Calculated properties

When MnCu5Sn2 in P4/mmm is calculated with DFT (r2SCAN) (remark: metallic, and in good metals electrons carry most of the heat), the bulk over shear modulus is 4.60, the longitudinal sound speed is 4.10 km/s, the transverse sound speed is 1.68 km/s, the mean sound speed is 1.91 km/s, the Debye temperature is 233 K and the minimum lattice thermal conductivity is 0.70 W/(m K).
When Pd6Cu2B in Fm-3m is calculated with DFT (r2SCAN) (remark: metallic, and in good metals electrons carry most of the heat), the bulk over shear modulus is 3.85, the longitudinal sound speed is 4.70 km/s, the transverse sound speed is 2.07 km/s, the mean sound speed is 2.33 km/s, the Debye temperature is 290 K and the minimum lattice thermal conductivity is 0.85 W/(m K).
When ordered Sr0.5Ca0.5Bi2 in Pm is calculated with r2SCAN+rVV10 (remark: metallic, and in good metals electrons carry most of the heat), the bulk over shear modulus is 1.89, the longitudinal sound speed is 2.78 km/s, the transverse sound speed is 1.55 km/s, the mean sound speed is 1.72 km/s, the Debye temperature is 162 K and the minimum lattice thermal conductivity is 0.32 W/(m K).
We ran r2SCAN+rVV10 on Gd(NO3)(OH)2 in P21 and found that its bulk over shear modulus is 1.78, its longitudinal sound speed is 4.64 km/s, its transverse sound speed is 2.63 km/s, its mean sound speed is 2.93 km/s, its Debye temperature is 407 K and its minimum lattice thermal conductivity is 1.2 W/(m K).
We ran DFT (r2SCAN) on Cu3MnCr8Se16 in R3m (remark: metallic, and in good metals electrons carry most of the heat) and found that its bulk over shear modulus is 2.75, its longitudinal sound speed is 4.55 km/s, its transverse sound speed is 2.25 km/s, its mean sound speed is 2.53 km/s, its Debye temperature is 275 K and its minimum lattice thermal conductivity is 0.68 W/(m K).
When Sr2AgIn8 in P4/mmm is calculated with DFT (r2SCAN) (remark: metallic, and in good metals electrons carry most of the heat), the bulk over shear modulus is 1.96, the longitudinal sound speed is 3.19 km/s, the transverse sound speed is 1.76 km/s, the mean sound speed is 1.96 km/s, the Debye temperature is 195 K and the minimum lattice thermal conductivity is 0.42 W/(m K).
We ran DFT (r2SCAN) on FeTi3S6 in P-31c and found that its bulk over shear modulus is 1.67, its longitudinal sound speed is 5.99 km/s, its transverse sound speed is 3.46 km/s, its mean sound speed is 3.84 km/s, its Debye temperature is 436 K and its minimum lattice thermal conductivity is 1.0 W/(m K).
We ran DFT (r2SCAN) on Mo2Rh2Pt5 in C2/m (remark: metallic, and in good metals electrons carry most of the heat) and found that its bulk over shear modulus is 2.21, its longitudinal sound speed is 5.18 km/s, its transverse sound speed is 2.75 km/s, its mean sound speed is 3.08 km/s, its Debye temperature is 373 K and its minimum lattice thermal conductivity is 0.98 W/(m K).